First-principles data

r2SCAN+rVV10 predicts that RbNaIn2I6 (space group R3) has a volume of the conventional unit cell (hexagonal axes, 30 atoms) of 1261 Å³.
r2SCAN+rVV10 gives ScSn2NbO6 (space group Pc) a conventional cell volume of 275.0 Å³, a number of formula units Z of 2 and a volume per atom of 13.75 Å³.
MACE-MPA-0 (machine-learned potential) gives Cu$_2$Lu$_2$PbSe$_6$Sr (space group Amm2) a conventional cell volume (Z = 2) of 575.8 Å³.
r2SCAN-L gives Al$_2$NP (space group R3m) a unit cell volume (hexagonal axes) of 358.4 Å³, a number of formula units Z of 6 and a volume per atom of 14.93 Å³.
DFT (r2SCAN) predicts that BN$_2$Zr$_4$ (space group C2/m) has a unit cell volume (14 atoms) of 207.2 Å³ and a volume per atom of 14.80 Å³.
DFT (r2SCAN) predicts that Lu3NiGa2Al3 (space group P-62m) has a volume of the unit cell of 164.5 Å³, a number of atoms in the cell of 9 and a volume per atom of 18.28 Å³.
DFT (r2SCAN) predicts that strontium peroxide (space group I4/mmm) has a unit cell volume of 83.54 Å³, a number of atoms in the cell of 6 and a volume per atom of 13.92 Å³.
r2SCAN+rVV10 gives BaCuPuSe$_3$ (space group Cmcm) a cell volume of 631.2 Å³ and a number of atoms in the cell of 24.
PET-OMAD-S (machine-learned potential) gives Cu (space group Fm-3m) a cell volume (4 atoms) of 45.28 Å³.
r2SCAN+rVV10 gives C12H12Br2N4O3 (space group P21) a unit cell volume of 677.2 Å³ and a number of atoms in the cell of 66.
BLYP gives Ba$_3$Gd$_2$P$_4$S$_{16}$ (space group Pbcn) a volume of the conventional unit cell (Z = 4) of 2818 Å³.
MACE-MPA-0 (machine-learned potential) gives BaCuSe$_3$Sn (space group P2$_1$/m) a volume of the unit cell of 340.4 Å³, a number of formula units Z of 2 and a volume per atom of 28.36 Å³.